Simulation summary

Ca(001) on N-ended Ta2N(0001) (ε-Fe2N structure)
functional: r2SCAN+rVV10
interface separation energy: 2.17 J/m2
effective work of adhesion min(W_sep, 2γ_metal): 1.10 J/m2
wetting angle θ: 0 deg
interface spacing: 1.67 Å

cubic bismuth orthosilicate (110) on top of silicon carbide (110) (F-43m)
functional: r2SCAN+rVV10
work of separation per unit area: 1.84 J/m2
shortest film–substrate distance: 1.67 Å
interfacial dipole: -1.66 eV

cubic barium selenide (100) on top of fergusonite gadolinium niobate (110)
functional: r2SCAN+rVV10
work of separation per unit area: 0.84 J/m2
shortest film–substrate distance: 2.72 Å
interfacial dipole: 0.52 eV

P63/mmc C(0001) on Pnma BaSi2O5(100)
functional: r2SCAN+rVV10
remark: this method failed a lab check: work of separation
work of separation per unit area: 0.28 J/m2

bcc sodium (100) on top of tetragonal chromium dioxide (100), lattice match 2
functional: r2SCAN+rVV10
work of separation per unit area: 2.82 J/m2
shortest film–substrate distance: 2.19 Å
contact potential: -3.79 eV

gallium (010) bonded to molybdenum diboride (10−14)
functional: r2SCAN+rVV10
interface separation energy: 2.59 J/m2
effective work of adhesion min(W_sep, 2γ_metal): 2.59 J/m2
wetting angle θ: 16 deg
interface spacing: 1.83 Å

P42/nmc Nb4O5(100) on Fm-3m Au(111), fit 2
functional: r2SCAN+rVV10
work of separation per unit area: 2.82 J/m2
shortest film–substrate distance: 2.65 Å
contact potential: -1.19 eV

Fm-3m Au(111) on Im-3m W(111)
functional: r2SCAN+rVV10
work of separation per unit area: 3.59 J/m2
shortest film–substrate distance: 2.71 Å
contact potential: 0.984 eV

Im-3m Cs(100) on I41/amd TiO2(112)
functional: r2SCAN+rVV10
remark: this method failed a lab check: work of separation
work of separation per unit area: 1.00 J/m2

two-layer V2NiSe4
functional: r2SCAN+rVV10
remark: this method failed a lab check: work of separation
separation energy per unit area: 0.371 J/m2

pyrite-type platinum diarsenide (110) on top of cubic zirconia (110)
functional: r2SCAN+rVV10
work of separation per unit area: 0.978 J/m2
shortest film–substrate distance: 1.74 Å
interfacial dipole: 1.32 eV

tetragonal Zr9S2 (001) on top of rock-salt sodium iodide (100)
functional: r2SCAN+rVV10
remark: this method failed a lab check: work of separation
work of separation per unit area: 0.78 J/m2

cubic iron disulfide (100) on top of cubic beryllium selenide (110)
functional: r2SCAN+rVV10
work of separation per unit area: 0.538 J/m2
shortest film–substrate distance: 2.15 Å
interfacial dipole: -0.338 eV

bcc chromium (110) on top of cubic titanium nickel tin (110)
functional: r2SCAN+rVV10
remark: this method failed a lab check: work of separation
work of separation per unit area: 4.32 J/m2

cubic magnesium germanide (111) on top of tetragonal barium titanate (210)
functional: r2SCAN+rVV10
work of separation per unit area: 1.24 J/m2
shortest film–substrate distance: 2.00 Å
interfacial dipole: 0.30 eV

monoclinic Pd7Se2 (10-1) on top of cubic cesium lead fluoride (100)
functional: r2SCAN+rVV10
remark: this method failed a lab check: work of separation
work of separation per unit area: 0.64 J/m2